[DFT (r2SCAN)] PdTe₂ (space group Pa3̄): D(EF) = 0.42 per eV per atom